Calculated properties

Compound, Space group, Functional, Result
Al2Ba3Ge2, "C2/m, monoclinic", r2SCAN, resistivity times mean free path along worst axis 77.1 ×10⁻¹⁶ Ω m²
GaInIr, "Pnma, orthorhombic", r2SCAN, resistivity times mean free path along worst axis 21.6 ×10⁻¹⁶ Ω m²
PdUSb2, "P4/nmm, tetragonal", r2SCAN, resistivity times mean free path along worst axis 45.1 ×10⁻¹⁶ Ω m²
Ag4Pt7, "C2/m, monoclinic", r2SCAN, resistivity times mean free path along worst axis 20.8 ×10⁻¹⁶ Ω m²
Zn4PtBa, "Pmma, orthorhombic", r2SCAN, resistivity times mean free path along worst axis 31.1 ×10⁻¹⁶ Ω m²
RuCu2Sr3O9, "P-3m1, trigonal", r2SCAN+U, resistivity times mean free path along worst axis 514 ×10⁻¹⁶ Ω m²
In3Nb2Sc4C3, "C2/c, monoclinic", r2SCAN, resistivity times mean free path along worst axis 89.5 ×10⁻¹⁶ Ω m²
Bi3GaAu, "Ima2, orthorhombic", r2SCAN+rVV10, resistivity times mean free path along worst axis 45.2 ×10⁻¹⁶ Ω m²
IrSc6Sb2, "P-62m, hexagonal", r2SCAN, resistivity times mean free path along worst axis 64.0 ×10⁻¹⁶ Ω m²; spin polarisation of current 52 %
W4V9, "R-3m, rhombohedral", r2SCAN, resistivity times mean free path along worst axis 21.0 ×10⁻¹⁶ Ω m²
Zn16CuLa2, "R3m, rhombohedral", r2SCAN, resistivity times mean free path along worst axis 21.1 ×10⁻¹⁶ Ω m²
Ir2MgSr2, "C2/c, monoclinic", r2SCAN, resistivity times mean free path along worst axis 66.5 ×10⁻¹⁶ Ω m²; spin polarisation of current 14 %